Computed values

Crystal, Space group, Case, Functional, Result
BaZnGaGe2, I-4m2, -, r2SCAN meta-GGA, formation energy per atom -0.4 eV per atom
monoclinic V2MnSe4, C2/m, -, r2SCAN and PBEsol+U, "frequency of the strongest IR mode 162 cm^-1; integrated intensity of the strongest infrared absorption band 268 km/mol; total integrated IR intensity 851 km/mol; ω_LO,max 310 cm^-1"
monoclinic Mn2Li2Br7, C2/m, -, r2SCAN+U+rVV10, cell volume per atom 29 Å³ per atom
Sc3CoRu2, Cmmm, -, r2SCAN meta-GGA, G 60.4 GPa; Young's modulus 157 GPa; Poisson's coefficient ν 0.30; ρ_calc 6.81 g/cc; bulk modulus 130 GPa; universal anisotropy index (5G_V/G_R + K_V/K_R − 6) 0.35
monoclinic MnTiSe4, C2/m, -, HSE06 hybrid DFT, calculated band gap E_g 0.0 eV
tetragonal RhCo2Si2, P4/mbm, -, r2SCAN meta-GGA, σ_abs/V for a small spherical nanoparticle in water at λ = 400–700 nm 16 μm²/μm³; σ_abs/V for a small spherical nanoparticle in water at λ = 700–1350 nm 8.0 μm²/μm³
Li2MnI5, Cm, -, HSE06 hybrid DFT, maximum absolute site-projected moment within Mn spheres 4.23 Bohr magnetons
Ge/Si(110) heterojunction with O incorporated interstitially at the interface, -, 0.8×10¹⁴ per cm², r2SCAN meta-GGA, ΔE_seg (bulk Si → interface) -0.04 eV; ΔE_seg (bulk Ge → interface) -1.58 eV; band alignment shift δ(E_Ge − E_Si) 0.00 eV
trigonal Al2W3Zr3C4, P3m1, "Nb incorporated on the Zr sublattice (site 2 of 3), 1 in 12", HSE06 hybrid DFT, density of electronic states g(E) within roughly 0.4 eV on either side of the Fermi level 0.324 states/eV per atom
tetragonal Cd2GaFe5, P4/mmm, -, DFT (PBEsol), density of electronic states g(E) within roughly 0.4 eV on either side of the Fermi level 0.880 states/eV per atom; spin polarisation in the vicinity of the Fermi level -48.82 %; maximum local spin moment 2.725 Bohr magnetons
tetragonal NpK4S5, I4/m, -, r2SCAN+rVV10, average QTAIM atomic volume of K 21.1 Å^3; average QTAIM atomic volume of Np 18.5 Å^3; average QTAIM atomic volume of S 35.0 Å^3
triclinic CuS2O7, P-1, -, r2SCAN meta-GGA, "dE_g/dP -46.8 meV/GPa; calculated hydrostatic deformation potential of the gap (dE_g/dlnV) 1.63 eV; volume dependence of the magnetic moment, ∂ln m/∂ln V -0.01; bulk modulus 34.7 GPa"
monoclinic UCrTl2S4, P2/m, -, r2SCAN meta-GGA, net magnetization 0.8 μB/atom
triclinic Al2Y13, P-1, -, r2SCAN meta-GGA, net magnetization 0.0 μB/atom
rhombohedral MnMgO2, R-3m, -, r2SCAN+U, average QTAIM atomic volume of Mg 4.6 Å^3; average QTAIM atomic volume of Mn 9.4 Å^3; average QTAIM atomic volume of O 13.3 Å^3
tetragonal Fe4VTa5, P4/mmm, -, r2SCAN meta-GGA, N_5d(E_F) of Ta in states/(eV·Ta atom) 0.54; N_3d(E_F) of V in states/(eV·V atom) 1.25; N_3d(E_F) of Fe in states/(eV·Fe atom) 0.54